We ran PBE0@PBE on ordered Li2Se0.75S0.25 (Pm-3m, No. 221) and found that its calculated electronic band gap is 4.47 eV.

When Sr2AlNbO6 (strontium aluminum niobate) (P4/mmm, No. 123) ((001)-plane biaxial strain: -1.6%) is calculated with DFT-PBE, the calculated electronic band gap is 0.54 eV.